Simulation summary

[PBEsol+DMFT] ScNbBi (Fmmm): Sommerfeld coefficient = 5.130 mJ/(mol K²)
[PBEsol+DMFT] BaSrPdO₂Se (I4/mmm): Sommerfeld coefficient = 5.412 mJ/(mol K²)
[PBEsol+DMFT] VReP₂ (P3̄m1): Sommerfeld coefficient = 6.076 mJ/(mol K²)
[PBEsol+DMFT] TiB (Pnma): Sommerfeld coefficient = 2.670 mJ/(mol K²) [measured: Sommerfeld coefficient = 2.96 mJ/(mol K²)]
[PBEsol+DMFT] FeIr₄Zn (P4/mmm) (remark: not the ground state): Sommerfeld coefficient = 23.148 mJ/(mol K²)
[PBEsol+DMFT] ScMnFe₂C (P4/mmm): Sommerfeld coefficient = 52.80 mJ/(mol K²)
[PBEsol+DMFT] ZrNiCuAl (F4̄3m): Sommerfeld coefficient = 4.488 mJ/(mol K²)
[PBEsol+DMFT] HfPt2Ni (P4/mmm): Sommerfeld coefficient = 2.012 mJ/(mol K²)